{"formula": "AuTe2S", "sg": "Cm", "xc": "r2SCAN+SOC", "unit cell volume (8 atoms) [Å³]": 217.4}
{"formula": "Hf3Zr2RuN6", "sg": "P3m1", "xc": "GGA-PBEsol", "cell volume V [Å³]": 138.1, "number of formula units Z": 1, "volume per atom [Å³]": 11.51}
{"formula": "Rh2WO6", "sg": "P42/mnm", "xc": "r²SCAN", "unit-cell volume [Å³]": 194.2, "number of formula units Z": 2}
{"formula": "La3AlC3", "sg": "Pmma", "xc": "r2SCAN+rVV10", "unit cell volume (14 atoms) [Å³]": 304.1}
{"formula": "GaAlPSb", "sg": "R3m", "xc": "PET-OMat-S (machine-learned potential)", "volume of the unit cell (hexagonal axes) [Å³]": 301.3, "number of formula units Z": 3}
{"formula": "Rh2GaAs", "sg": "Pmc21", "xc": "GGA-PBEsol", "conventional cell volume [Å³]": 119.7, "number of formula units Z": 2}
{"formula": "TeO2", "sg": "Fdd2", "xc": "HSEsol", "unit cell volume [Å³]": 370.3, "number of formula units Z": 8}
{"formula": "Mg13Mn", "sg": "C2/m", "xc": "r²SCAN", "remark": "not the ground state", "cell volume [Å³]": 617.8, "number of atoms in the cell": 28}
{"formula": "Ag2Ta2Se5", "sg": "P21/m", "xc": "r2SCAN+rVV10", "conventional cell volume (36 atoms) [Å³]": 816.5}
{"formula": "orthorhombic lithium indium disulfide", "xc": "HSE06+D3", "volume of the conventional unit cell [Å³]": 345.8, "number of formula units Z": 4}
{"formula": "Fe5Hg", "sg": "Cmmm", "xc": "GGA-PBEsol", "volume of the unit cell [Å³]": 151.2, "number of formula units Z": 2}
{"formula": "Ta6CN", "sg": "P-31c", "xc": "r²SCAN", "unit cell volume [Å³]": 238.6, "number of formula units Z": 2}
{"formula": "Na2HgF6", "sg": "Pnnm", "xc": "r²SCAN", "unit cell volume [Å³]": 284.9, "number of formula units Z": 2}
{"formula": "LiZnPO4", "sg": "I-4", "xc": "r²SCAN", "unit-cell volume (Z = 2) [Å³]": 164.8}
{"formula": "TiPt2Al", "sg": "Fm-3m", "xc": "mBEEF", "cell volume (16 atoms) [Å³]": 237.4, "volume per atom [Å³]": 14.84}
{"formula": "tetragonal lutetium lithium fluoride", "xc": "RPBE", "unit-cell volume (Z = 4) [Å³]": 301.0}